Calculated properties

crystal  symmetry  system  theory  remark  result
zirconium niobium boride ZrNbB₄  #71  -  DFT-r2SCAN  -  mean atomic volume 9.7 Å3/atom
lanthanum silver zinc fluoride LaAgZnF₆  #102  -  DFT-r2SCAN  -  main component Vzz of the EFG tensor at Ag -3.84 ×10²¹ V/m²; Ag quadrupolar asymmetry parameter ηQ 0.54; main component Vzz of the EFG tensor at La 8.51 ×10²¹ V/m²; La quadrupolar asymmetry parameter ηQ 0.47; modulus of the lanthanum nuclear quadrupole coupling e²Qq/h 42.4 MHz; highest zero-field quadrupole resonance frequency of the La nuclei 8.87 MHz
titanium nitride TiN  -  dilute In impurity  DFT-r2SCAN  it replaces Ti  E_sol at the solubility limit 3.08 eV; solute-induced volume change 6.7 Å³ per solute atom
FeCo5In4  P4/mmm  -  DFT-r2SCAN  -  CIE 1976 lightness 78; a* coordinate in CIELAB color space -4; CIELAB yellow-blue coordinate b* 5; CIELAB chroma 6
Sc2RhAl  P4/mmm  -  DFT-r2SCAN  -  unscreened plasma frequency 4.47 eV; rms band velocity at the Fermi level 4.89 ×10⁵ m/s; λ × ρ0 13.4 ×10⁻¹⁶ Ω m²; lowest plasma frequency ωp 4.22 eV; max. plasma freq. 4.59 eV; resistivity–mean free path product along the best axis 12.7 ×10⁻¹⁶ Ω m²
calcium gallium nitride CaGaN  #129  holes  r2SCAN+SOC  The undoped crystal's own electrons and holes change the coefficient by 10 μV/K or more up to 10²¹ per cm³ at 300 K, up to 10²¹ at 600 K and up to 10²¹ at 900 K, and the second set's often at heavier doping and lower temperature too. Those values, of which some even have their sign reversed, hang on the overlap, and on giving electrons and holes the same relaxation time. r2SCAN can close a real gap. HSE06 gives these bands no gap  Seebeck coefficient α for a doping density of 1e+18/cm³ at 300 K -6 uV/K; Seebeck coefficient α for a doping density of 1e+19/cm³ at 300 K -6 uV/K; Seebeck coefficient α for a doping density of 1e+20/cm³ at 300 K -6 uV/K; Seebeck coefficient α for a doping density of 1e+21/cm³ at 300 K -6 uV/K
manganese iron bromide MnFeBr₆  #15  -  r2SCAN+U+rVV10  -  average Bader charge of Mn 1.42 e; average Bader charge of Fe 1.47 e; average Bader charge of Br -0.48 e
intermetallic Ti₃TaMn₄  #69  -  DFT-HSE06  doubtful: it includes the strain energy of another functional's geometry  enthalpy of formation 0.54 eV atom⁻¹
gold niobium sulfide AuNb₂S₄  #166  -  r2SCAN+rVV10  -  compression modulus 66 GPa
CoSrTeO₅(0 1 0) surface  #15  thickness t = 9.4 Å  SevenNet-l3i5 (machine-learned potential)  -  surface formation energy 1.39 J/m2
KSi2BO6  P212121  -  r2SCAN shifted to the HSE06 gap  -  optical absorption edge at 1 μm⁻¹ (direct transitions only) 8.42 eV; theoretical absorption onset energy minus bandgap 1.07 eV; optical absorption edge at 10 μm⁻¹ (direct transitions only) 9.24 eV; 589 nm absorption coefficient due to k-conserving transitions 0.00 per μm; maximum theoretical PV efficiency for a 0.5-micrometer-thick absorber (direct absorption only) 0.0 %
cerium copper germanide CeCuGe  #194  -  DFT-r2SCAN  -  λ_dip (reflectance) 410 nm; reflectivity at the dip wavelength 36 %
intermetallic Nb₅GaSn₂  #140  -  DFT-r2SCAN  -  interband contribution to ε2 at 3 eV 16; interband contribution to ε2 at 5 eV 7.9
Pb3Ge2S2Se3  R3m  -  DFT-HSE06  -  enthalpy of formation -0.39 eV atom⁻¹
GaInPSb  #156  -  DFT-HSE06  -  electronic density of states near the Fermi level (within about 0.2 eV) 0.058 states/eV per atom
RbGeIO₆  #149  for T = 300 K  DFT-r2SCAN  -  phonon frequency below which 50% of the heat is carried for a grain size of 100 nm 94 cm^-1; phonon frequency below which 90% of the heat is carried for a grain size of 100 nm 303 cm^-1
yttrium platinum antimonide Y₅Pt₂Sb  #140  -  DFT-r2SCAN  metallic, and in good metals electrons carry most of the heat  bulk modulus divided by modulus of rigidity 2.80; vl 3.75 km/s; speed of sound (transverse waves) 1.84 km/s; average speed of sound 2.07 km/s; ΘD 209 K; theoretical minimum κL 0.48 W m⁻¹ K⁻¹
Cd₅MgSeTe₅  #156  -  PET-OMat-S (machine-learned potential)  -  mean atomic volume 34.8 Å3/atom
KNa₂PS₄  #121  same cell size and shape as Na₂TlPS₄  DFT-PBEsol  -  lowest Γ-point phonon frequency excluding acoustic modes (imaginary reported as negative) 64.51 cm^-1; mean high-frequency relative permittivity 3.752; long-wavelength refractive index n∞ averaged over polarisation directions 1.937; ne − no -0.003
scandium iron silicide ScFeSi  #62  (1 0 1) face, outermost layer ScSi, subsurface Sc  DFT-r2SCAN  -  vacuum work function 3.34 eV
intermetallic Sc₆MnIn₂  #189  -  DFT-r2SCAN  -  magnetic transition temperature from mean-field theory (MFT) 1040 K; paramagnetic Curie temperature θp 1040 K; magnon energy bandwidth 254 meV
Ag₂K₂TeSe₄  #12  -  r2SCAN+rVV10  -  interband contribution to ε2 at 0.5 eV 0.34; interband contribution to ε2 at 0.75 eV 0.47; interband contribution to ε2 at 1 eV 0.78; interband contribution to ε2 at 1.25 eV 2.2; interband contribution to ε2 at 1.5 eV 3.0; interband contribution to ε2 at 2 eV 11
cesium lead fluoride Cs₄Pb₃F₁₀  #139  -  DFT-r2SCAN  -  5p-projected electron count per Cs site in the occupied bands 5.9; occupied Cs 5p band center relative to the valence band maximum -8.01 eV; 6s-projected electron count per Pb site in the occupied bands 1.9; occupied Pb 6s band center relative to the valence band maximum -5.69 eV; 6p-projected electron count per Pb site in the occupied bands 0.7; occupied Pb 6p band center relative to the valence band maximum -4.68 eV
intermetallic La₅Ga(2 0 1) surface  #12  -  DFT-r2SCAN  -  surface formation energy 0.71 J/m2